Computed values

crystal  space group  functional  remark  formation energy per atom [eV/atom]  lab value
SrZn2F6  C2/m  r²SCAN+D4  -  -3.1  -
As2TeS2  P2_1/c  r²SCAN+rVV10  -  -0.1  -
SnPt3Ge2  P6/mmm  MS0  -  -0.3  -
Co4Cu  I4/m  r2SCAN  -  0.1  -
In2MoO6  P4_2/mnm  r²SCAN+U  -  -1.9  -
Co2Sn3  P6_3/mmc  BEEF-vdW  doubtful: it includes the strain energy of another functional's geometry  0.0  -
C8H7CoN3O2S2  P-1  r²SCAN+rVV10  -  -0.1  -
MnSiO3  P21/c  PBE+D3  D3 may have made this false  -2.3  MnSiO3 (P-1): formation enthalpy -1320.9 kJ/mol (298 K)
Nb3Al2Mo3  Immm  MACE-MPA-0 (machine-learned potential)  -  -0.2  -
Sn2O4Se  P2/m  r²SCAN+rVV10  -  -1.6  -
MnRh5In4  P4/mmm  HSE06  doubtful: it includes the strain energy of another functional's geometry  -0.7  -
strontium triarsenide  C2/m  r²SCAN+rVV10  -  -0.7  -
C8H8BrNO2  P21  r²SCAN+rVV10  -  -0.2  -
hafnium(IV) selenide  P2_1/c  r²SCAN+D3(BJ)-ATM  -  -1.4  -
Ca2Sc2Ge2O  I4/mmm  r2SCAN  -  -1.6  -
RbMgAlCl6  P-31c  r²SCAN+rVV10  -  -2.1  -